{"formula": "Ag32BiO16N15S8", "sg": "P1", "xc": "r2SCANh", "magnetic moment [μB/formula unit]": 0.00}
{"formula": "NaZr₂TiSe₆", "sg": "P3̄1m", "xc": "DFT (r2SCAN)", "magnetic moment [μB/formula unit]": 0.00}
{"formula": "NdCu₂Si₂", "sg": "I4/mmm", "xc": "DFT (r2SCAN)", "remark": "4f moments left out", "magnetic moment [μB/formula unit]": 0.00}
{"formula": "chalcopyrite GaAlAs2", "sg": "I-42d", "xc": "r2SCAN+rVV10", "magnetic moment [μB/formula unit]": 0.00}